| Crystal | Symmetry | Case | Theory | Remark | Surface energy [J/m²] |
|---|---|---|---|---|---|
| skutterudite Sn3Ir2Te3(10-11) | - | - | r2SCAN+rVV10 | - | 1.03 |
| orthorhombic Ba5Pd4S2(010) | Immm, No. 71 | - | GGA-PBEsol | - | 0.28 |
| orthorhombic Ca(N3)2(001) | Fddd, No. 70 | - | r²SCAN | - | 0.33 |
| monoclinic TlCd5O(OH)6F5(11-2) | Pm, No. 6 | - | r2SCAN+rVV10 | - | 0.71 |
| orthorhombic LaAsS(001) | Pnma, No. 62 | top layer LaS, then As | r²SCAN | - | 1.03 |
| Cu3Au-type NbIr3(111) | - | top layer NbIr3, then NbIr3 | r²SCAN | - | 2.81 |
| alpha-Ga2O3(0001) | - | top layer Ga, then 3 O | r²SCAN | - | 1.23 |
| monoclinic Ca2Pb2YInTe6(001) | C2/m, No. 12 | - | r²SCAN | - | 0.25 |
| tetragonal LaNi2P2(103) | I4/mmm, No. 139 | top layer Ni, then P | r²SCAN | - | 0.86 |
| BaP2O6 | P21/c | (100) surface, ending in O over O and Ba | r²SCAN | - | 0.42 |
| monoclinic ordered Hf0.5Ti0.5S2(100) | C2/m, No. 12 | top layer 2 S, then HfTi | r2SCAN+rVV10 | - | 0.17 |
| trigonal Ta5C3N3(2-1-12) | P-31m, No. 162 | - | r²SCAN | - | 1.93 |
| tetragonal Nb3Ru4Al(110) | P4/mmm, No. 123 | 6.5 Å film | r2SCAN+SOC | doubtful: it includes the strain energy of another functional's geometry | 2.28 |
| Ca4Mg3H14 | P-62m | (11-20) surface | r²SCAN | - | 0.70 |
| tetragonal Ba2TaS4(001) | I4/mmm, No. 139 | - | r2SCAN+rVV10 | - | 0.49 |
| tetragonal Ti5PtZn2(100) | I4/mmm, No. 139 | 5.7 Å film | GGA-PBEsol | - | 2.02 |
| hexagonal Hf6GaSb2(10-10) | P-62m, No. 189 | 19.4 Å film | GGA-PBEsol | - | 1.81 |
| TaMo2CN2 | P-6m2 | (11-20) surface, 8.7 Å film | SevenNet-0 (machine-learned potential) | - | 1.86 |
| anti-Th3P4-type La4Sb3(100) | - | - | GGA-PBEsol | - | 0.91 |
| Ba2Sb | I4/mmm | (001) surface, ending in Ba over Sb | r2SCAN+rVV10 | - | 0.45 |
| ZnInGeAs3 | Cm | (112) surface | r²SCAN | - | 0.64 |
| tetragonal Co3CuAl4(110) | P4/mmm, No. 123 | 4.0 Å film | LDA | doubtful: it includes the strain energy of another functional's geometry | 2.37 |
| tetragonal Ba3V2O7(001) | I4/mmm, No. 139 | - | r²SCAN | - | 0.37 |
| AuGa2 | Fm-3m | (111) surface, 14.0 Å film | r2SCAN+rVV10 | doubtful: it includes the strain energy of another functional's geometry | 0.94 |